barium holmium zinc oxide (BaHo2ZnO5) [Pnma]
functional: r2SCAN
absolute value of the nuclear quadrupole coupling constant of zinc: 13.8 MHz
highest NQR transition frequency for Zn: 4.12 MHz